Task: estimate the r2SCAN meta-GGA result for Tb5S7 [C2/m].
Answer: C46 -1.8 GPa

Task: estimate the r2SCAN+rVV10 result for SrYSe2 [R-3m].
Answer: mean atoms-in-molecules (AIM) charge on Sr 1.40 e, mean atoms-in-molecules (AIM) charge on Y 1.77 e and mean atoms-in-molecules (AIM) charge on Se -1.59 e